DFT results

Compound & Symmetry & System & Functional & Remark & Magnetic moment [Bohr magnetons per atom] \\
\hline
B1 LuTe & - & - & DFT (PBEsol) & - & 0.0 \\
trigonal PtB & P-3m1, trigonal & - & DFT (r2SCAN) & - & 0.0 \\
Ba2CoNpO6 & Fm-3m & - & r2SCAN+U & - & 0.4 \\
MnCrB4 & P6/mmm & 2 + 2 superlattice & BEEF-vdW & - & 0.5 \\
trigonal VSnS2Se2 & P-3m1, trigonal & - & hybrid DFT (HSE06) & - & 0.2 \\
monoclinic LiCaNpN3 & P21/m, monoclinic & - & DFT (r2SCAN) & - & 0.0 \\
Ruddlesden–Popper Ba3Sn2O7 & - & - & hybrid DFT (HSE06) & - & 0.0 \\
tetragonal MgGeAs2 & I-42d, tetragonal & - & DFT (r2SCAN) & - & 0.0 \\
tetragonal HgCr2O4 & I41/amd, tetragonal & - & DFT-LDA & - & 0.0 \\
tetragonal Cd2SnGeP4 & I-4, tetragonal & - & r2SCANh & - & 0.0 \\
rhombohedral MgTi2(PO4)3 & R-3c, rhombohedral & - & hybrid DFT (HSE06) & the magnetic order is undecided & 0.1 \\
Ga2Al3SeI9 & R-3 & - & DFT (r2SCAN) & - & 0.0 \\
orthorhombic MgInN & P2221, orthorhombic & - & DFT (r2SCAN) & - & 0.0 \\
trigonal NaScHf2S6 & P-31m, trigonal & - & DFT (r2SCAN) & - & 0.0 \\
orthorhombic Sc2S3 & Fddd, orthorhombic & - & DFT (r2SCAN) & - & 0.0 \\
tetragonal Mn2Pd9Sn & P4/mmm, tetragonal & - & DFT (r2SCAN) & - & 0.8 \\